First-principles data

Task: estimate the r²SCAN result for a (10-1) slab of Ag5BiO4 (P21/c) (terminated by a half layer of Ag over O, O, Ag2Bi, Ag2O4, Ag2Bi, O, O, 4 Ag and O, from the bulk band edges).
Answer: surface electron affinity 3.38 eV

Task: estimate the r²SCAN result for a (100) slab of GaCrTaO6 (P42nm) (terminated by 3 O over GaCrTa, from the bulk band edges).
Answer: surface electron affinity 6.55 eV

Task: estimate the r²SCAN+U result for Cr(PO4)F (C2/c).
Answer: bulk modulus 83 GPa

Q: What does r²SCAN+rVV10 give for Ag6MoBr12 (R-3)?
A: The formation energy is -0.44 eV/atom.

Q: What does r²SCAN give for BaLaTi2O6 (P4/mmm)?
A: The density of states within about 0.2 eV of the Fermi level is 0.273 states/eV per atom.

Task: estimate the r²SCAN result for Ba2PdSn3 (Fmmm).
Answer: reflectance (450 nm) 40 %, reflectance (550 nm) 41 %, reflectance (633 nm) 42 % and reflectance (650 nm) 42 %

Task: estimate the r²SCAN result for Sc4PtCu3 (R-3m).
Answer: electrons per atom (filled shells, Sc 3d) 1.9, band centre from the Fermi level (filled shells, Sc 3d) -2.15 eV, electrons per atom (filled shells, Pt 5d) 9.0, band centre from the Fermi level (filled shells, Pt 5d) -3.99 eV, electrons per atom (filled shells, Cu 3d) 9.7 and band centre from the Fermi level (filled shells, Cu 3d) -3.28 eV

Task: estimate the PBEsol result for CsRb4I2Cl3 (Immm).
Answer: transverse speed of sound in a polycrystal 1.345 km/s and elastic Debye temperature 128.9 K

Task: estimate the r²SCAN result for Cu3AuS2 (P1).
Answer: electron density of states mass 0.77 m_e, effective density of conduction states at 300 K 1.7e+19 per cm³, distance to the next conduction band 0.55 eV, hole mass 0.57 m_e, hole density of states mass 0.71 m_e and effective density of valence states at 300 K 1.5e+19 per cm³

Task: estimate the r²SCAN result for Pd4Ga3Si (R3).
Answer: elastic constant (C15) -4.8 GPa

Q: What does r²SCAN give for ScNiIn2 (I4/mmm)?
A: The formation energy is -0.41 eV/atom.

Task: estimate the r²SCAN result for arsenopyrite iron arsenic sulfide.
Answer: highest phonon frequency 484 cm-1, highest longitudinal phonon frequency at gamma 484 cm-1, mean phonon frequency 283 cm-1, Debye temperature of the mean phonon frequency 544 K, widest phonon gap 0 cm-1 and zero point energy 52.7 meV/atom